Q: What does DFT (r2SCAN) give for wurtzite CdO (space group P63mc) (calculated at 300 K)?
A: The κL,a is 12 W m⁻¹ K⁻¹, the b-axis lattice thermal conductivity is 12 W m⁻¹ K⁻¹ and the lattice thermal conductivity along the c axis is 19 W m⁻¹ K⁻¹.

Q: What does DFT (r2SCAN) give for D023 MnPd3 (space group I4/mmm) (calculated at 600 K) (remark: metallic, and in good metals electrons carry most of the heat; by PBEsol, their part is 43 W/(m K) at 300 K; the lattice part leaves out scattering by electrons, so may be too high)?
A: The phonon thermal conductivity is 2.6 W m⁻¹ K⁻¹, the monoisotopic lattice thermal conductivity is 2.6 W m⁻¹ K⁻¹, the lattice thermal conductivity of a polycrystal with 100 nm grains is 2.3 W m⁻¹ K⁻¹, the lattice heat diffusivity is 0.94 mm²/s, the isochoric heat capacity Cv is 2.76 MJ/(m³ K) and the anharmonic phonon linewidth as a percentage of phonon frequency (weighted by heat capacity) is 3.9.

Task: estimate the DFT (r2SCAN) result for Ga5O7(OH) (space group P63mc) (calculated at 300 K).
Answer: κL,a 7.1 W m⁻¹ K⁻¹, b-axis lattice thermal conductivity 7.1 W m⁻¹ K⁻¹ and lattice thermal conductivity along the c axis 5.8 W m⁻¹ K⁻¹

Task: estimate the DFT (r2SCAN) result for LaAu2(SO4)4 (space group C2/m) (at 300 K).
Answer: κL,a 1.5 W m⁻¹ K⁻¹, b-axis lattice thermal conductivity 2.9 W m⁻¹ K⁻¹ and lattice thermal conductivity along the c axis 1.3 W m⁻¹ K⁻¹

Task: estimate the r²SCAN+U result for FeRuO4 (space group P21/c) (calculated at 600 K).
Answer: phonon thermal conductivity 7.5 W m⁻¹ K⁻¹, monoisotopic lattice thermal conductivity 7.5 W m⁻¹ K⁻¹, lattice thermal conductivity of a polycrystal with 100 nm grains 5.6 W m⁻¹ K⁻¹, lattice heat diffusivity 2.1 mm²/s, isochoric heat capacity Cv 3.63 MJ/(m³ K) and anharmonic phonon linewidth as a percentage of phonon frequency (weighted by heat capacity) 3.8

Task: estimate the DFT (r2SCAN) result for Sr3SmRhO6 (space group R-3c) (calculated at 300 K).
Answer: κL,a 3.9 W m⁻¹ K⁻¹, b-axis lattice thermal conductivity 3.9 W m⁻¹ K⁻¹ and lattice thermal conductivity along the c axis 6.7 W m⁻¹ K⁻¹

Q: What does DFT (r2SCAN) give for Mg7Si2O8(OH)6 (space group P63) (at 300 K)?
A: The phonon thermal conductivity is 4.6 W m⁻¹ K⁻¹, the monoisotopic lattice thermal conductivity is 4.7 W m⁻¹ K⁻¹, the lattice thermal conductivity of a polycrystal with 100 nm grains is 3.6 W m⁻¹ K⁻¹, the lattice heat diffusivity is 1.6 mm²/s, the isochoric heat capacity Cv is 2.87 MJ/(m³ K) and the anharmonic phonon linewidth as a percentage of phonon frequency (weighted by heat capacity) is 2.1.

Task: estimate the DFT (r2SCAN) result for double perovskite Sr2ScTaO6 (space group P21/c) (calculated at 600 K).
Answer: κL,a 2.0 W m⁻¹ K⁻¹, b-axis lattice thermal conductivity 2.1 W m⁻¹ K⁻¹ and lattice thermal conductivity along the c axis 2.0 W m⁻¹ K⁻¹